Calculated properties

crystal & symmetry & case & theory & remark & result \\
\hline
Rb$_{3}$Tl$_{3}$CoBr$_{8}$ & R-3m, no. 166 & - & HSE06 & - & sizes of the largest moments within atomic spheres (Co) 2.72 μB \\
CrVO$_{2}$Br$_{2}$ & Pmm2, no. 25 & - & r2SCAN+U+rVV10 & - & mean electron effective mass 4.30 m_e \\
C$_{11}$H$_{16}$ClNO$_{2}$ & P-1, no. 2 & - & r2SCAN+rVV10 & - & bulk modulus 15 GPa \\
Cs$_{2}$NaInBi$_{2}$ & Ibam, no. 72 & - & r²SCAN & - & density 5.43 g/cm³; energy above competing phases -49 meV/atom; cohesive energy 2.14 eV/atom \\
K$_{2}$U$_{3}$O$_{8}$(IO$_{3}$)$_{4}$(011) & P-1, no. 2 & - & r²SCAN & - & surface energy 0.2 J/m2 \\
magnesium dicarbide & P4$_{2}$/mnm, no. 136 & - & GGA-PBEsol & - & onset of strong absorption (10 per μm) 4.494 eV; reflectance at 589 nm 15.79 %; refractive index at 589 nm 2.318; extinction coefficient at 589 nm 0.000; refractive index at 193 nm 1.701; extinction coefficient at 193 nm 2.017 \\
Hf$_{8}$NiAg$_{3}$ & P4/mmm, no. 123 & - & r²SCAN & - & density 12.74 g/cm³; mean distance to the nearest neighbour 2.938 Å; lattice constant a 3.188 Å; lattice constant c 23.21 Å; mean distance from the Ag site to its 12 nearest neighbours 3.061 Å \\
ThIrAl(10-10) & P-62m, no. 189 & terminated by Th over Ir & r²SCAN & - & surface energy 1.6 J/m2 \\
CsSnSbTe$_{3}$ & P2$_{1}$/m, no. 11 & - & HSE06 & - & theoretical least direct gap 1.15 eV; theoretical band gap with spin-orbit coupling 0.90 eV \\
Ba$_{3}$Au$_{2}$ & R-3c, no. 167 & - & r²SCAN & - & colour CIELAB (L*) 84; colour CIELAB (a*) 0.00; colour CIELAB (b*) 6; colour CIELAB (C*) 6 \\
Ruddlesden-Popper Sr$_{3}$Cr$_{2}$O$_{7}$ & - & - & r²SCAN & - & density 5.46 g/cm³; energy above competing phases 10 meV/atom; cohesive energy 5.44 eV/atom; states at Fermi level 0.40 per eV per atom \\
MnPd4 & I4/m & (110) surface, 12.9 Å film & PBEsol+DMFT & not the ground state & largest lasting moment of a d shell in the paramagnet 4.183 μB; largest instantaneous moment of a d shell 4.250 μB \\
Eu2ScMoO6 & P21/c & - & r2SCAN+U & - & mean Bader basin volume (Eu) 16.0 Å³; mean Bader basin volume (Sc) 8.1 Å³; mean Bader basin volume (Mo) 10.3 Å³; mean Bader basin volume (O) 12.9 Å³ \\
Ba2S3 & I41md & - & HSEsol & - & formation energy -1.9 eV/atom \\
Ag$_{3}$PTe$_{4}$ & P-43m, no. 215 & - & MACE-MPA-0 (machine-learned potential) & without LO-TO splitting & highest zone-center phonon frequency 263 cm-1 \\
La$_{2}$YGa$_{2}$ & P4/mbm, no. 127 & - & r²SCAN & - & field gradient Vzz (La) 11.4 ×10²¹ V/m²; field gradient's asymmetry (La) 0.30; quadrupole coupling size (La) 57.0 MHz; highest NQR line (La) 12.1 MHz; field gradient Vzz (Y) 6.80 ×10²¹ V/m²; field gradient's asymmetry (Y) 0.00 \\